Calculated properties

Calculations on pyrite-type SiAs2 with r2SCAN+rVV10 yield a net magnetic moment of 0.00 μB per formula unit.
With BLYP, we obtain for MnNi2 [C2/m] (remark: not the ground state) a total spin moment of 4.46 μB per formula unit.
Calculations on Ni2Cu3Al3 [R-3m] with r²SCAN yield a net magnetic moment of 0.00 μB/formula unit.
Calculations on VZnO3 [R-3] with PBEsol (remark: another spin order may be lower) yield a total magnetic moment of 1.0 μB per formula unit.